Simulation summary

## Cs2Lu2Sb2S (I4/mmm, tetragonal)
r2SCAN+rVV10 results
mean Bader atomic volume of cesium: 42.1 Å^3
mean Bader atomic volume of lutetium: 16.3 Å^3
mean Bader atomic volume of antimony: 53.1 Å^3
mean Bader atomic volume of sulfur: 26.3 Å^3

## Sr7Zr(BO3)6 (R-3)
r²SCAN results
Vzz(Zr): 4.39 ×10²¹ V/m²
electric field gradient asymmetry η at the zirconium nucleus: 0.00
magnitude of the Zr quadrupole coupling constant: 18.7 MHz
highest ν_NQR(Zr): 5.61 MHz
Vzz(B): 2.65 ×10²¹ V/m²
electric field gradient asymmetry η at the boron nucleus: 0.39